Simulation summary

[DFT (r2SCAN)] orthorhombic CaInGa₆ intermetallic [Pmm2, no. 25]: elastic stiffness C44 = 11.7 GPa, elastic stiffness C55 = 30.2 GPa, elastic stiffness C66 = 10.3 GPa